DFT results

r²SCAN run on Cu2HgPbS4 (space group No. 121), +2% biaxial strain in the (001) plane finished: lowest zone-center optical phonon frequency (negative if imaginary) = 45.13 cm^-1
GGA-PBEsol run on CsZnSb (space group No. 194) finished: lowest zone-center optical phonon frequency (negative if imaginary) = 35.07 cm^-1, lattice thermal conductivity at room temperature, averaged over x, y and z = 1.931 W/(m K), lattice thermal conductivity perpendicular to the c axis at room temperature = 2.394 W/(m K), lattice thermal conductivity (κxx + κyy + κzz)/3 at room temperature with one isotope per element = 1.962 W/(m K)
PET-OMat-S (machine-learned potential) run on CrNi3Zn2 (space group No. 123) finished: lowest zone-center optical phonon frequency (negative if imaginary) = 100.5 cm^-1
GGA-PBEsol run on ordered Ga0.5Al0.5As0.5Sb0.5 (space group No. 160), +3% shear strain between [11-20] and [0001] finished: lowest zone-center optical phonon frequency (negative if imaginary) = 37.91 cm^-1
PET-OMAD-S (machine-learned potential) run on SrCu2SiS4 (space group No. 121) finished: lowest zone-center optical phonon frequency (negative if imaginary) = 60.69 cm^-1, lattice thermal conductivity at room temperature, averaged over x, y and z = 1.150 W/(m K), lattice thermal conductivity perpendicular to the c axis at room temperature = 1.343 W/(m K), κph ∥ c at room temperature = 0.764 W/(m K), lattice thermal conductivity (κxx + κyy + κzz)/3 at room temperature with one isotope per element = 1.152 W/(m K)
MACE-MPA-0 (machine-learned potential) run on Mg6NiPtPd4 (space group No. 139), +1.6% uniaxial strain along [001], other dimensions held (remark: doubtful: it relaxed to a cell whose proportions differ from the given one's by over 8%) finished: lowest zone-center optical phonon frequency (negative if imaginary) = 71.43 cm^-1
HSE run on NiAu2CuSn2 (space group Immm), at 16 GPa finished: lowest zone-center optical phonon frequency (negative if imaginary) = 55.70 cm^-1
r²SCAN run on L21 NbFe2Al, +1% biaxial strain in the (110) plane finished: lowest zone-center optical phonon frequency (negative if imaginary) = 237.7 cm^-1